CsCl-type europium(II) telluride; r²SCAN+rVV10; σ_abs/V for a small spherical nanoparticle in water at λ = 400–700 nm: 8.2 μm²/μm³; σ_abs/V for a small spherical nanoparticle in water at λ = 700–1350 nm: 4.5 μm²/μm³
Cs2GeF2Cl4 (I4/mmm); HISS; calculated minimum direct energy gap: 5.260 eV
FrRbS2 (Imm2); r²SCAN+rVV10; Vzz(S): 27.7 ×10²¹ V/m²; ηQ(S): 0.03; abs(CQ) for S: 46.4 MHz; S NQR frequency ν_NQR (highest line): 23.2 MHz
P63/mmc Er(0001) on R-3c PrAlO3(0001); r²SCAN+rVV10; minimum interfacial distance: 2.09 Å; dipole-induced potential shift at the interface: 0.21 eV